Simulation summary

BeAg2GeS4 (I-4) / a thermal average over PBEsol's bands (fitted to HSE06's, with spin-orbit coupling) / hole transport effective mass m*σ from HSE06 bands: 1.306 m_0
CdGeO3 ilmenite / a thermal average over PBEsol's bands (fitted to HSE06's) / hole transport effective mass m*σ from HSE06 bands: 2.932 m_0